First-principles data

Within r²SCAN, Li2MnZr6Cl15 (space group I4/mmm) is found to have a Mn 3d electron count per atom (filled states) of 5.9, an occupied Mn 3d band center relative to the valence band maximum of -1.37 eV, a Zr 4d electron count per atom (filled states) of 2.8, an occupied Zr 4d band center relative to the valence band maximum of -2.82 eV, a Cl 3p electron count per atom (filled states) of 5.4 and an occupied Cl 3p band center relative to the valence band maximum of -4.52 eV.
Within r²SCAN, BaSrTi2O6 (space group P4/mmm) is found to have an elastic bulk modulus of 185 GPa.
Al$_2$Ru$_3$Sc$_2$ (space group C2/m) was studied in r²SCAN, where its atomic volume equals 15.6 Å3/atom.
Within r²SCAN, a (110)-oriented surface of η-Sn$_4$Au (space group Ccce) (Sn-terminated, with Sn beneath) is found to have a work function of 4.26 eV.